According to r2SCAN+rVV10, Na3Ti2VTe6 (C2/m, #12) has a unit-cell volume (24 atoms) of 631.7 Å³.

According to r2SCAN+rVV10, Ca2Tl3Bi3 (Pmmm, #47) has a unit-cell volume of 235.0 Å³ and a number of atoms in the cell of 8.

At the HSE06 hybrid DFT level, IrSi2 (I4/mcm, #140) shows a unit-cell volume (12 atoms) of 169.3 Å³.

According to r2SCAN meta-GGA, Li2CdPd2O4 (C2/m, #12) has a unit-cell volume of 205.6 Å³ and a number of atoms in the cell of 18.

According to Stillinger-Weber (force field), Zn2Hg2Se3Te (Pm, #6) has a unit-cell volume of 212.4 Å³ and a number of formula units Z of 1.

At the HSE06 hybrid DFT level, BaSrNCl (R3m, #160) shows a unit-cell volume (hexagonal axes) of 303.5 Å³ and a number of formula units Z of 3.

According to r2SCAN meta-GGA, TiRuAs2O8 (Amm2) has a unit-cell volume (Z = 2) of 303.7 Å³ and a volume per atom of 12.65 Å³.

At the DFT (PBEsol) level, YSc2Al3N6 (P2/m, #10) shows a unit-cell volume of 129.3 Å³ and a number of formula units Z of 1.

According to r2SCAN meta-GGA, La3In (Pmmn) has a unit-cell volume of 262.8 Å³, a number of formula units Z of 2 and a volume per atom of 32.85 Å³.

At the r2SCAN meta-GGA level, Cu2ZnGeTe4 (I-42m, #121) shows a unit-cell volume of 435.1 Å³, a number of atoms in the cell of 16 and a volume per atom of 27.20 Å³.

According to r2SCAN meta-GGA, Hf3W2 (R-3m, #166) has a unit-cell volume (hexagonal axes, Z = 3) of 290.3 Å³.

At the r2SCAN+rVV10 level, YScSb (I4/mmm, #139) shows a unit-cell volume (Z = 4) of 307.6 Å³.

At the r2SCAN meta-GGA level, NbW2C2 (R-3m, #166) shows a unit-cell volume (hexagonal axes, Z = 3) of 179.5 Å³.

According to r2SCAN meta-GGA, NaPd3Si2 (Imm2) has a unit-cell volume (Z = 4) of 391.9 Å³ and a volume per atom of 16.33 Å³.

At the DFT (PBE) level, geikielite (MgTiO3) shows a unit-cell volume (hexagonal axes, Z = 6) of 315.9 Å³ and a volume per atom of 10.53 Å³.

According to r2SCAN meta-GGA, Ba2CN2O (R-3m) has a unit-cell volume (hexagonal axes, Z = 3) of 367.2 Å³ and a volume per atom of 20.40 Å³.

According to DFT-LDA, TiMo3 (Fm-3m, #225) has a unit-cell volume (16 atoms) of 238.0 Å³ and a volume per atom of 14.87 Å³.

According to r2SCAN meta-GGA, Mg3GeO4 (Cmmm, #65) has a unit-cell volume of 166.0 Å³, a number of atoms in the cell of 16 and a volume per atom of 10.37 Å³.

At the r2SCAN meta-GGA level, Ti3InO (Pm-3m, #221) shows a unit-cell volume of 74.55 Å³, a number of formula units Z of 1 and a volume per atom of 14.91 Å³.

At the DFT (PBEsol) level, V2PdC (R3m) shows a unit-cell volume (hexagonal axes, 12 atoms) of 138.0 Å³.

According to r2SCAN+rVV10, YAsTe (Pnma) has a unit-cell volume (Z = 4) of 301.9 Å³.

At the r2SCAN meta-GGA level, CuInMo2O8 (P-1, #2) shows a unit-cell volume of 202.9 Å³ and a number of atoms in the cell of 12.

At the r2SCAN meta-GGA level, Si5Ge3Sn2 (R3m) shows a unit-cell volume (hexagonal axes, 30 atoms) of 709.4 Å³.

At the r2SCAN meta-GGA level, ScMn3Rh3P4 (P-6m2, #187) shows a unit-cell volume of 153.2 Å³ and a number of atoms in the cell of 11.

According to PET-MAD-S 1.6 (machine-learned potential), Hf3TiN4 (Cmmm, #65) has a unit-cell volume of 178.5 Å³ and a number of formula units Z of 2.

According to HSE06 hybrid DFT, Na2AgAsS4 (I-4, #82) has a unit-cell volume of 375.6 Å³ and a number of atoms in the cell of 16.

According to DFT (PBEsol), Ba3Si6N4O9 (P3, #143) has a unit-cell volume (Z = 1) of 310.5 Å³ and a volume per atom of 14.11 Å³.

At the PET-OMat-S (machine-learned potential) level, CoNi3Cu2 (P-3m1, #164) shows a unit-cell volume of 133.3 Å³, a number of formula units Z of 2 and a volume per atom of 11.11 Å³.

According to PET-OMat-S (machine-learned potential), ZrPdSi2 (P4/mmm, #123) has a unit-cell volume (Z = 1) of 63.40 Å³.

At the MACE-MPA-0 (machine-learned potential) level, Sr2Ca2Ru4SiGe3 (I4mm, #107) shows a unit-cell volume of 532.1 Å³ and a number of atoms in the cell of 24.

According to DFT (PBEsol), BaAl2HfO6 (I-42m, #121) has a unit-cell volume of 212.0 Å³, a number of formula units Z of 2 and a volume per atom of 10.60 Å³.

At the r2SCAN meta-GGA level, Sc6PdCu2 (Immm, #71) shows a unit-cell volume (36 atoms) of 715.0 Å³.